formula	symmetry	method	result
AgV$_{2}$O$_{6}$H	C2/c	r²SCAN	V$_{zz}$(Ag) -4.25 ×10²¹ V/m²; asymmetry parameter of the electric field gradient at Ag 0.89; V$_{zz}$(V) -3.72 ×10²¹ V/m²; asymmetry parameter of the electric field gradient at V 0.35; modulus of the vanadium nuclear quadrupole coupling e²Qq/h 4.67 MHz; highest V NQR frequency 0.989 MHz
CdCoIO6	P312	r²SCAN	V$_{zz}$(Cd) -4.06 ×10²¹ V/m²; asymmetry parameter of the electric field gradient at Cd 0.00; V$_{zz}$(Co) 0.09 ×10²¹ V/m²; asymmetry parameter of the electric field gradient at Co 0.00; modulus of the cobalt nuclear quadrupole coupling e²Qq/h 0.915 MHz; highest Co NQR frequency 0.196 MHz
Ag$_{2}$AuF$_{8}$	C2/m	r²SCAN	V$_{zz}$(Ag) 8.12 ×10²¹ V/m²; asymmetry parameter of the electric field gradient at Ag 0.47
HfVF$_{6}$	C2/m	r²SCAN+U	V$_{zz}$(Hf) -0.22 ×10²¹ V/m²; asymmetry parameter of the electric field gradient at Hf 0.57; modulus of the hafnium nuclear quadrupole coupling e²Qq/h 17.8 MHz; highest Hf NQR frequency 3.69 MHz; V$_{zz}$(V) 0.015 ×10²¹ V/m²; asymmetry parameter of the electric field gradient at V 0.24
KLiScBr$_{5}$	C2/c	r²SCAN+rVV10	V$_{zz}$(K) 1.87 ×10²¹ V/m²; asymmetry parameter of the electric field gradient at K 0.75; modulus of the potassium nuclear quadrupole coupling e²Qq/h 2.73 MHz; highest K NQR frequency 1.49 MHz; V$_{zz}$(Li) 0.033 ×10²¹ V/m²; asymmetry parameter of the electric field gradient at Li 0.54
MnSe$_{5}$	P2/m	r²SCAN+rVV10	V$_{zz}$(Mn) -1.02 ×10²¹ V/m²; asymmetry parameter of the electric field gradient at Mn 0.59; modulus of the manganese nuclear quadrupole coupling e²Qq/h 8.11 MHz; highest Mn NQR frequency 2.29 MHz
Cs2NaScBi2	Ibam	r²SCAN+rVV10	V$_{zz}$(Cs) -1.70 ×10²¹ V/m²; asymmetry parameter of the electric field gradient at Cs 0.44; modulus of the cesium nuclear quadrupole coupling e²Qq/h 0.141 MHz; highest Cs NQR frequency 0.030 MHz; V$_{zz}$(Na) -0.78 ×10²¹ V/m²; asymmetry parameter of the electric field gradient at Na 0.97
YAgAl3	I-4m2	r²SCAN	V$_{zz}$(Y) 4.07 ×10²¹ V/m²; asymmetry parameter of the electric field gradient at Y 0.00; V$_{zz}$(Ag) -3.92 ×10²¹ V/m²; asymmetry parameter of the electric field gradient at Ag 0.00
CrPSe$_{3}$	P2$_{1}$/m	r²SCAN+rVV10	V$_{zz}$(Cr) 1.29 ×10²¹ V/m²; asymmetry parameter of the electric field gradient at Cr 0.81; modulus of the chromium nuclear quadrupole coupling e²Qq/h 4.67 MHz; highest Cr NQR frequency 2.58 MHz
Sc$_{3}$Fe$_{2}$Sn$_{4}$	C2/m	r²SCAN	V$_{zz}$(Fe) 3.03 ×10²¹ V/m²; asymmetry parameter of the electric field gradient at Fe 0.93
Ba$_{2}$AuS$_{3}$	Immm	r²SCAN+rVV10	V$_{zz}$(Ba) -1.71 ×10²¹ V/m²; asymmetry parameter of the electric field gradient at Ba 0.29; modulus of the barium nuclear quadrupole coupling e²Qq/h 9.75 MHz; highest Ba NQR frequency 4.94 MHz
CeRu2Ge2	I4/mmm	r²SCAN	V$_{zz}$(Ru) 3.24 ×10²¹ V/m²; asymmetry parameter of the electric field gradient at Ru 0.00; modulus of the ruthenium nuclear quadrupole coupling e²Qq/h 36.0 MHz; highest Ru NQR frequency 10.8 MHz; V$_{zz}$(Ge) 7.45 ×10²¹ V/m²; asymmetry parameter of the electric field gradient at Ge 0.00
Cs2LiTlBi2	Ibam	r²SCAN+rVV10	V$_{zz}$(Cs) -2.07 ×10²¹ V/m²; asymmetry parameter of the electric field gradient at Cs 0.29; modulus of the cesium nuclear quadrupole coupling e²Qq/h 0.171 MHz; highest Cs NQR frequency 0.036 MHz; V$_{zz}$(Li) -0.06 ×10²¹ V/m²; asymmetry parameter of the electric field gradient at Li 0.33
YCo$_{4}$Sn$_{12}$	Im$\bar{3}$	r²SCAN	V$_{zz}$(Y) 0.08 ×10²¹ V/m²; asymmetry parameter of the electric field gradient at Y 0.47; V$_{zz}$(Co) 5.81 ×10²¹ V/m²; asymmetry parameter of the electric field gradient at Co 0.35; modulus of the cobalt nuclear quadrupole coupling e²Qq/h 59.0 MHz; highest Co NQR frequency 12.5 MHz
C$_{21}$H$_{16}$NOP	P$\bar{1}$	r²SCAN+rVV10	V$_{zz}$(P) -12.6 ×10²¹ V/m²; asymmetry parameter of the electric field gradient at P 0.03; V$_{zz}$(O) -13.2 ×10²¹ V/m²; asymmetry parameter of the electric field gradient at O 0.61; modulus of the oxygen nuclear quadrupole coupling e²Qq/h 8.15 MHz; highest O NQR frequency 2.30 MHz
MgGeB$_{2}$O$_{6}$	C2/c	r²SCAN	V$_{zz}$(Mg) 0.98 ×10²¹ V/m²; asymmetry parameter of the electric field gradient at Mg 0.06; modulus of the magnesium nuclear quadrupole coupling e²Qq/h 4.72 MHz; highest Mg NQR frequency 1.41 MHz; V$_{zz}$(Ge) -14.9 ×10²¹ V/m²; asymmetry parameter of the electric field gradient at Ge 0.13